First-principles data

crystal & space group & theory & result \\
\hline
titanium niobium germanide (TiNbGe$_{2}$) & Cmmm, orthorhombic & PET-OMat-S (machine-learned potential) & conventional cell volume 134.1 Å³; number of atoms in the cell 8 \\
mullite-type Mn$_2$YO$_5$ & - & r2SCAN+U & conventional cell volume 350.7 Å³; number of atoms in the cell 32; volume per atom 10.96 Å³ \\
YFe$_{2}$SiP & I4mm, tetragonal & r2SCAN+rVV10 & conventional cell volume (Z = 2) 140.2 Å³ \\
Lu-Mg-Ir-Ga compound LuMg$_{2}$Ir$_{2}$Ga$_{3}$ & P$\bar{6}$m2, hexagonal & DFT (PBE) & conventional cell volume 146.4 Å³; number of atoms in the cell 8 \\
CuInTe2 & Fdd2 & DFT (PBEsol) & conventional cell volume 947.3 Å³; number of formula units Z 8 \\
Lu-Ir-Al compound LuIr$_{2}$Al$_{3}$ & P6/mmm, hexagonal & MACE-MPA-0 (machine-learned potential) & conventional cell volume (Z = 1) 101.4 Å³ \\
hafnium titanium oxide (HfTi$_{3}$O$_{8}$) & P$\bar{4}$m2, tetragonal & DFT (PBE) & conventional cell volume 125.9 Å³; number of formula units Z 1; volume per atom 10.49 Å³ \\
GeIn$_{2}$S$_{4}$ & C2/m, monoclinic & DFT (PBEsol) & conventional cell volume (Z = 2) 304.9 Å³; volume per atom 21.78 Å³ \\
ordered Ge$_{0.75}$Si$_{0.25}$O$_{2}$ & R$\bar{3}$, rhombohedral & rigid-ion Morse (force field) & conventional cell volume (hexagonal axes, 36 atoms) 313.1 Å³ \\
Cs2Pu2O7 & I4/mmm & r2SCAN meta-GGA & conventional cell volume (22 atoms) 421.3 Å³ \\
hafnium titanium vanadium oxide (Hf$_{2}$TiVO$_{8}$) & Pm, monoclinic & PET-OMat-S (machine-learned potential) & conventional cell volume (12 atoms) 225.0 Å³; volume per atom 18.75 Å³ \\
yttrium chloride (YCl$_{3}$) & C2/m, monoclinic & r2SCAN+D3(BJ) & conventional cell volume 479.0 Å³; number of atoms in the cell 16 \\
Sr-Ni-Zn compound SrNiZn$_{3}$ & Pm$\bar{3}$m, cubic & r2SCAN meta-GGA & conventional cell volume 99.15 Å³; number of atoms in the cell 5; volume per atom 19.83 Å³ \\
Ho2AuIn3 & P3m1 & r2SCAN meta-GGA & conventional cell volume 145.1 Å³; number of formula units Z 1 \\
indium aluminum antimonide (In$_{2}$AlSb$_{3}$) & Imm2, orthorhombic & PET-OMat-S (machine-learned potential) & conventional cell volume (Z = 2) 411.0 Å³ \\
TlSe-type InGaSe$_{2}$ & - & PET-OMAD-S (machine-learned potential) & conventional cell volume 393.6 Å³; number of formula units Z 4 \\
lithium germanide (LiGe$_{2}$) & R$\bar{3}$m, rhombohedral & r2SCAN meta-GGA & conventional cell volume (hexagonal axes, Z = 3) 179.7 Å³ \\
cubic ZrPt$_{3}$ & - & DFT (PBEsol) & conventional cell volume 63.84 Å³; number of atoms in the cell 4; volume per atom 15.96 Å³ \\
Ni-Cd-Ga compound NiCdGa & Amm2, orthorhombic & r2SCAN+rVV10 & conventional cell volume 200.5 Å³; number of formula units Z 4 \\
palladium iridium germanide (PdIrGe) & P6$_{3}$mc, hexagonal & PET-OMat-S (machine-learned potential) & conventional cell volume 93.14 Å³; number of atoms in the cell 6 \\
collinsite (Ca$_{2}$Mg(PO$_{4}$)$_{2}$·2H$_{2}$O) & - & HSE06 hybrid DFT & conventional cell volume 187.0 Å³; number of atoms in the cell 19; volume per atom 9.840 Å³ \\
Sc-Ir-Pt-Al compound ScIrPtAl & F$\bar{4}$3m, cubic & r2SCAN meta-GGA & conventional cell volume 247.5 Å³; number of formula units Z 4 \\
ordered CdS$_{0.75}$Se$_{0.25}$ & P3m1, trigonal & DFT (PBEsol) & conventional cell volume 205.1 Å³; number of atoms in the cell 8 \\
C$_{20}$H$_{18}$N$_{8}$NiS$_{4}$ & P$\bar{1}$, triclinic & r2SCAN+rVV10 & conventional cell volume 568.1 Å³; number of atoms in the cell 51 \\
Sr$_{2}$AsF & P4/mmm, tetragonal & SevenNet-l3i5 (machine-learned potential) & conventional cell volume 106.1 Å³; number of formula units Z 1 \\
In$_{5}$GaAs$_{2}$Sb$_{4}$ & Cm, monoclinic & PET-OMat-S (machine-learned potential) & conventional cell volume (Z = 2) 792.4 Å³ \\
ilmenite-type NaNbO$_{3}$ & R$\bar{3}$, rhombohedral & r2SCANh & conventional cell volume (hexagonal axes, Z = 6) 381.3 Å³ \\
Co-Fe compound CoFe & P2$_{1}$/m, monoclinic & PET-OMat-S (machine-learned potential) & conventional cell volume 45.57 Å³; number of atoms in the cell 4; volume per atom 11.39 Å³ \\
KHgN3O6 & R3 & BEEF-vdW & conventional cell volume (hexagonal axes, Z = 3) 527.0 Å³ \\
TiNbC2 & R3m & DFT-LDA & conventional cell volume (hexagonal axes, Z = 3) 126.1 Å³ \\
InGaO3 & R3c & MACE-MPA-0+D3(BJ) (machine-learned potential) & conventional cell volume (hexagonal axes, Z = 6) 336.4 Å³ \\
Zn$_{2}$STe & P$\bar{4}$m2, tetragonal & PET-OMAD-S (machine-learned potential) & conventional cell volume 93.48 Å³; number of formula units Z 1 \\